Calculated properties

Bi₂SSe₂ (space group R3̄m, rhombohedral) was studied in HSE06+D3, where its volume of the unit cell (hexagonal axes) equals 419.6 Å³ and its number of formula units Z equals 3. ThPb (space group R3̄m, rhombohedral) was studied in r2SCAN+SOC, where its cell volume V (hexagonal axes) equals 182.1 Å³ and its number of formula units Z equals 3. Within r2SCAN+rVV10, high-pressure delta-V₂O₅ is found to have a unit cell volume of 281.7 Å³, a number of atoms in the cell of 28 and a volume per atom of 10.06 Å³. CoIrO₄ (space group P4̄2₁m, tetragonal) was studied in PBE, where its conventional cell volume equals 118.6 Å³, its number of atoms in the cell equals 12 and its volume per atom equals 9.880 Å³. MoSb₂O₆ (space group Fmm2, orthorhombic) was studied in r2SCAN+rVV10, where its unit cell volume equals 502.9 Å³ and its number of formula units Z equals 4. Within PBEsol, Sr2PbTiO6 (space group Fm-3m) is found to have a cell volume (Z = 4) of 532.3 Å³. Within r2SCAN+rVV10, C₁₀H₁₀N₄ (space group P1̄, triclinic) is found to have a cell volume of 421.4 Å³, a number of atoms in the cell of 48 and a volume per atom of 8.780 Å³. Sr₂Au₃Al₄Sb (space group P4̄m2, tetragonal) was studied in r2SCAN, where its unit cell volume equals 221.4 Å³, its number of formula units Z equals 1 and its volume per atom equals 22.14 Å³. Within r2SCAN+rVV10, SrLa₄Se₅ (space group I4/mmm, tetragonal) is found to have a unit cell volume (20 atoms) of 568.4 Å³. Within PET-MAD-S 1.6 (machine-learned potential), MoRuCu (space group I4mm) is found to have a cell volume of 81.95 Å³ and a number of formula units Z of 2. Within MEAM (force field), PtCu₂ (space group I4/mmm, tetragonal) (remark: doubtful: it relaxed to a cell whose proportions differ from the given one's by over 8%) is found to have a unit cell volume of 77.95 Å³, a number of atoms in the cell of 6 and a volume per atom of 12.99 Å³. CuAlTe₂ (space group R3m, rhombohedral) was studied in rev-vdW-DF2, where its volume of the conventional unit cell (hexagonal axes) equals 343.1 Å³ and its number of atoms in the cell equals 12. Cu₃Ge₂Ta₂O₁₂ (space group Pn3̄, cubic) was studied in r2SCAN+U, where its volume of the conventional unit cell equals 395.2 Å³ and its number of atoms in the cell equals 38. WMoN₂ (space group Pmm2, orthorhombic) was studied in r2SCAN+rVV10, where its volume of the unit cell equals 40.41 Å³ and its number of formula units Z equals 1. Within PBE, orthorhombic PbHfO₃ (space group Pbam, orthorhombic) is found to have a unit cell volume (Z = 8) of 578.4 Å³. TiRu₂P₃ (space group Pnma, orthorhombic) was studied in r2SCAN+rVV10, where its unit cell volume equals 342.7 Å³, its number of formula units Z equals 4 and its volume per atom equals 14.28 Å³.